Compound  Symmetry  Theory  Cell volume (6 atoms) [Å³]
hexagonal KZnP  P63/mmc  r2SCAN+rVV10  142.4